Computed values

LaOSe in Cmce, orthorhombic | HSE06+D3 | volume of the conventional unit cell (24 atoms) 480.5 Å³
Y4BiAsO4 in C2/m, monoclinic | MACE-MPA-0 (machine-learned potential) | cell volume V 390.9 Å³ | number of atoms in the cell 20
YAlO3 (yttrium orthoaluminate) in R32, rhombohedral | r2SCAN | unit cell volume (hexagonal axes) 340.8 Å³ | number of atoms in the cell 30
GaAlSb2 in Cm | MACE-MPA-0 (machine-learned potential) | unit cell volume 715.6 Å³ | number of formula units Z 6 | volume per atom 29.82 Å³
In2Ge in Fm-3m, cubic | PBEsol | unit-cell volume (12 atoms) 310.9 Å³
TiPdP in P-62m, hexagonal | r2SCAN+rVV10 | unit-cell volume (9 atoms) 128.2 Å³
Sr4Po3S in Pm-3m, cubic | PBEsol | volume of the unit cell 287.1 Å³ | number of formula units Z 1
TaSb7F40 in P-1 | rev-vdW-DF2 | conventional cell volume (Z = 1) 707.5 Å³
C16H20N10O8Zn in P-1 | r2SCAN+rVV10 | volume of the conventional unit cell (Z = 1) 573.6 Å³
B3NPAs in P3m1 | r2SCAN | unit cell volume (Z = 1) 62.91 Å³
CdAlSbTe in Pmn21, orthorhombic | r2SCAN+rVV10 | cell volume V (Z = 2) 252.4 Å³
Cd5Pb2Se7 in R3m, rhombohedral | PBEsol | cell volume V (hexagonal axes) 1297 Å³ | number of formula units Z 3